Calculated properties

## Pt3CaP (space group P4/nmm)
r2SCAN results
enthalpy of formation: -0.97 eV per atom

## AuLiO2 (space group I4_122)
r2SCAN results
E above hull: 17 meV atom⁻¹
cohesive energy Ec: 3.68 eV per atom
density: 8.34 g/cm3
ΔHf (incl. SOC): -1.031 eV per atom